First-principles data

Compound & Space group & Theory & Result \\
\hline
ScAsSe & P4/nmm & r2SCAN & conventional cell volume (Z = 2) 117.7 Å³ \\
CoOCl$_{2}$ & Immm & r2SCAN+U+rVV10 & unit cell volume (8 atoms) 139.8 Å³ \\
dolomite-type BaSnB$_{2}$O$_{6}$ & - & HSE06 & unit cell volume (hexagonal axes, Z = 3) 387.3 Å³ \\
KLiNb2O6 & R3 & MACE-MPA-0+D3(BJ) (machine-learned potential) & unit-cell volume (hexagonal axes) 379.9 Å³; number of formula units Z 3 \\